Calculated properties

Compound  Symmetry  Case  Functional  Electron mobility along the field by Monte Carlo [cm²/(V s)]
SrIn2Se2S2  F222, orthorhombic  bands: hse06, direction: fastest, kelvin: 300, field: 100, length: 50  ensemble Monte Carlo (on r²SCAN's valleys corrected by HSE06)  200
GeSiS4  I-4, tetragonal  bands: hse06, direction: fastest, kelvin: 300, field: 20, length: 50  ensemble Monte Carlo (on r²SCAN's valleys corrected by HSE06)  71